Na3SbSe3 in P2_13, No. 198 by r²SCAN+rVV10 -> conventional cell volume (Z = 4) 710.6 Å³, volume per atom 25.38 Å³
Cu4Cd2Si2Te7Se in P1 by r²SCAN -> conventional cell volume 442.0 Å³, number of formula units Z 1
SrCaPt2Cd in Pnma by r²SCAN -> conventional cell volume (Z = 4) 473.6 Å³, volume per atom 23.68 Å³
PtAuSn6 in R-3 by PET-OMAD-S (machine-learned potential) -> conventional cell volume (hexagonal axes, Z = 3) 590.5 Å³
ReNb5 in P4/mmm, No. 123 by PBEsol -> conventional cell volume (Z = 1) 101.5 Å³, volume per atom 16.92 Å³
Pb2SiGeO6 in Fm-3m, No. 225 by AM05 -> conventional cell volume 427.4 Å³, number of atoms in the cell 40
cubic perovskite CaCsCl3 by PET-OMAD-S (machine-learned potential) -> conventional cell volume 153.1 Å³, number of atoms in the cell 5
ZnAgAu2 in P4/mmm, No. 123 by r²SCAN -> conventional cell volume 65.99 Å³, number of formula units Z 1
Zn4Hg4Mg8SeS15 in Cm, No. 8 by r²SCANh -> conventional cell volume 1453 Å³, number of formula units Z 2
V2Rh3AgO10 in R-3m, No. 166 by r²SCAN+rVV10 -> conventional cell volume (hexagonal axes) 599.5 Å³, number of formula units Z 3
GaIn2AgBa in I4mm, No. 107 by r²SCAN -> conventional cell volume (Z = 2) 261.3 Å³
ScNaSTe in R3m, No. 160 by PBEsol -> conventional cell volume (hexagonal axes) 284.5 Å³, number of formula units Z 3
In2Y2Se in C2/m, No. 12 by r²SCAN+SOC -> conventional cell volume (Z = 2) 259.6 Å³
TiAlRbO4 in P2_1/m, No. 11 by r²SCAN+rVV10 -> conventional cell volume 191.9 Å³, number of formula units Z 2
Mg2NiMnO4 in P4/mmm by PBE -> conventional cell volume 78.56 Å³, number of atoms in the cell 8
NiRh5 in P-6m2, No. 187 by PBE -> conventional cell volume (Z = 1) 81.52 Å³
OsCoSr2O6 in P-1, No. 2 by r²SCAN+U -> conventional cell volume 123.0 Å³, number of atoms in the cell 10, volume per atom 12.30 Å³
NbSiC2 in R3m, No. 160 by PET-OMAD-S (machine-learned potential) -> conventional cell volume (hexagonal axes) 146.0 Å³, number of formula units Z 3, volume per atom 12.17 Å³
CrNb5 in Cmmm, No. 65 by PET-OMat-S (machine-learned potential) -> conventional cell volume 207.0 Å³, number of formula units Z 2
beta-AgI in P63mc by vdW-DF-cx -> conventional cell volume (Z = 2) 136.9 Å³, volume per atom 34.22 Å³
NH3Br in R3m, No. 160 by r²SCAN+D4 -> conventional cell volume (hexagonal axes, Z = 6) 376.8 Å³
Hg3Tl2Te4 in C2/c, No. 15 by revPBE (remark: it relaxed far from the starting structure) -> conventional cell volume 1887 Å³, number of formula units Z 4
PbTl4O3 in P3m1, No. 156 by r²SCAN -> conventional cell volume (Z = 1) 183.8 Å³
IrLaCa2Sr in P4/mmm, No. 123 by r²SCAN -> conventional cell volume 194.7 Å³, number of atoms in the cell 5